First-principles data

[HSE06] Li3AcAs2 (P-3m1): cell volume V = 121.6 Å³, number of atoms in the cell = 6
[r2SCAN+U] Ca2MnAl2Si4BO16 (P-1): cell volume V (52 atoms) = 572.0 Å³, volume per atom = 11.00 Å³
[r2SCAN+rVV10] Ge2TeS6 (C2): cell volume V (144 atoms) = 3712 Å³
[PET-OMAD-S (machine-learned potential)] Ir4CuAl3 (Fmmm): cell volume V = 421.5 Å³, number of atoms in the cell = 32
[HSE06+D3] Lu2S3 (R-3m): cell volume V (hexagonal axes, Z = 3) = 382.7 Å³
[r2SCAN] hexagonal MnAs: cell volume V = 69.44 Å³, number of atoms in the cell = 4
[PBE] Ni3Cu3Sn2 (R3m): cell volume V (hexagonal axes, 24 atoms) = 330.3 Å³
[r2SCAN+U] Li2MnSi2O6 (Fdd2): cell volume V = 1014 Å³, number of formula units Z = 8, volume per atom = 11.52 Å³
[PET-OMat-S (machine-learned potential)] ZrTaRu2 (P4/mmm): cell volume V (4 atoms) = 67.01 Å³
[r2SCAN] Ta3RhBe8 (P3m1): cell volume V = 130.7 Å³, number of formula units Z = 1, volume per atom = 10.89 Å³
[r2SCAN] ordered Ta0.75Nb0.25C (Cmmm): cell volume V (16 atoms) = 178.4 Å³, volume per atom = 11.15 Å³
[PET-MAD-S 1.6 (machine-learned potential)] Zr6CuP2 (P-62m): cell volume V = 170.3 Å³, number of atoms in the cell = 9, volume per atom = 18.92 Å³
[PET-OMAD-S (machine-learned potential)] Ca6PAsCl6 (P4/mmm): cell volume V (14 atoms) = 361.3 Å³, volume per atom = 25.81 Å³
[GFN1-xTB (tight binding)] In2Ga2As3Sb (P3m1): cell volume V (8 atoms) = 212.6 Å³
[r2SCAN] Fe2Pt3Cu (P4/mmm): cell volume V = 82.56 Å³, number of atoms in the cell = 6
[r2SCAN] NbW3Fe8 (P3m1): cell volume V (Z = 1) = 157.6 Å³
[LDA] PbTiBr6 (P312): cell volume V = 240.5 Å³, number of formula units Z = 1
[HSEsol] Mg8Hg7PbSi16As32 (I-4): cell volume V (Z = 2) = 2988 Å³, volume per atom = 23.34 Å³
[rVV10] C7H7N5O2S (P-1): cell volume V = 459.3 Å³, number of formula units Z = 2, volume per atom = 10.44 Å³
[MACE-MPA-0 (machine-learned potential)] LiAsO2 (R-3m): cell volume V (hexagonal axes, Z = 3) = 133.3 Å³
[PBEsol] Ca2TiS4 (Cmmm): cell volume V = 324.9 Å³, number of formula units Z = 2, volume per atom = 23.21 Å³
[PBE+D3(BJ)] PtMoS2Te2 (P3m1): cell volume V (Z = 1) = 122.5 Å³
[HSE06+D3] AsP3S6 (P-1): cell volume V = 425.2 Å³, number of atoms in the cell = 20
[PBEsol] AuAg (P4/mmm): cell volume V = 33.51 Å³, number of atoms in the cell = 2
[HSE06] Pd3P2S8 (P-3m1): cell volume V = 339.4 Å³, number of atoms in the cell = 13
[r2SCAN+rVV10] NiPt5Te12 (C2/m): cell volume V = 928.8 Å³, number of atoms in the cell = 36
[r2SCAN] Rh3H5 (I-4m2): cell volume V (Z = 2) = 116.3 Å³
[r2SCAN] La3RhIrPdSn3 (P-6): cell volume V = 210.6 Å³, number of atoms in the cell = 9
[HSE06] Pt2Sn5 (R-3m): cell volume V (hexagonal axes, Z = 3) = 496.0 Å³, volume per atom = 23.62 Å³
[PBEsol] Be2SnPbAs4 (I-4): cell volume V = 359.4 Å³, number of formula units Z = 2, volume per atom = 22.46 Å³
[r2SCAN] YNiAg (Pmma): cell volume V (6 atoms) = 119.5 Å³
[EAM (force field)] Pt2NiAgTi8 (P2/m): cell volume V = 198.7 Å³, number of atoms in the cell = 12